Simulation summary

* Au5SnAs2 [Immm]: r2SCAN+rVV10 conventional cell volume (16 atoms) 313.7 Å³
* Li2HfMoO6 [Pc]: r²SCAN conventional cell volume 220.6 Å³, number of atoms in the cell 20, volume per atom 11.03 Å³
* orthorhombic CuS$_3$TlZr [Cmcm]: r²SCAN conventional cell volume 521.0 Å³, number of formula units Z 4
* Li7Zn5Ge3 [Fmm2]: r²SCAN conventional cell volume 886.8 Å³, number of formula units Z 4
* trigonal BaBr$_6$CaSr [P312]: optB88-vdW conventional cell volume 340.3 Å³, number of formula units Z 1
* tetragonal Be$_2$CaGe$_2$ [P4/nmm]: LDA conventional cell volume (10 atoms) 150.2 Å³
* BN [F-43m]: PBEsol conventional cell volume 46.83 Å³, number of atoms in the cell 8, volume per atom 5.854 Å³
* tetragonal HfSe$_4$Si [I4$_1$/amd]: MACE-MPA-0 (machine-learned potential) conventional cell volume (24 atoms) 618.6 Å³, volume per atom 25.78 Å³
* orthorhombic AuCdCsS$_2$ [Cmme]: HSEsol conventional cell volume (Z = 4) 555.2 Å³, volume per atom 27.76 Å³
* hexagonal S$_2$Se$_6$Ta$_4$Ti [P6$_3$/mmc]: r2SCAN+rVV10 conventional cell volume (Z = 2) 524.9 Å³, volume per atom 20.19 Å³
* cubic Au$_2$GaMn [Fm$\bar{3}$m]: HSE06 conventional cell volume 268.8 Å³, number of formula units Z 4, volume per atom 16.80 Å³
* Co4Mo3 [I4/mmm]: EAM (force field) (remark: doubtful: it relaxed to a cell whose proportions differ from the given one's by over 8%) conventional cell volume 187.0 Å³, number of atoms in the cell 14
* monoclinic GaIrS$_3$ [P2$_1$/m]: r2SCAN+rVV10 conventional cell volume 200.2 Å³, number of formula units Z 2, volume per atom 20.02 Å³
* monoclinic MnO$_3$Sr$_2$ [C2/m]: PBEsol conventional cell volume (12 atoms) 170.7 Å³
* CrO3 [Pm-3m]: r2SCAN-L (remark: not the ground state) conventional cell volume 32.81 Å³, number of atoms in the cell 4
* tetragonal AgAs$_3$Ca$_2$Cu$_4$ [P$\bar{4}$m2]: SevenNet-0 (machine-learned potential) conventional cell volume 179.9 Å³, number of atoms in the cell 10
* orthorhombic Al$_2$GaPt [Cmcm]: SevenNet-l3i5 (machine-learned potential) conventional cell volume (Z = 4) 267.3 Å³
* Co3 Cu1 Nb1 Ta1 [R3m]: r2SCAN+SOC conventional cell volume (hexagonal axes) 227.1 Å³, number of atoms in the cell 18
* tetragonal CaIr$_2$Zr [P4/mmm]: PBEsol conventional cell volume (Z = 1) 73.52 Å³
* orthorhombic As$_2$HLiSr$_3$ [Pnma]: r²SCAN conventional cell volume (28 atoms) 680.4 Å³
* orthorhombic Ga$_3$In$_3$NPSb$_4$ [Pmm2]: HSE06 conventional cell volume 318.7 Å³, number of atoms in the cell 12
* L10 CuPd: MEAM (force field) conventional cell volume 25.41 Å³, number of formula units Z 1
* rhombohedral AlInSe$_2$ [R$\bar{3}$m]: TM conventional cell volume (hexagonal axes) 273.0 Å³, number of formula units Z 3
* orthorhombic O$_6$Si$_2$Ti [C222]: SevenNet-l3i5 (machine-learned potential) conventional cell volume 288.3 Å³, number of formula units Z 2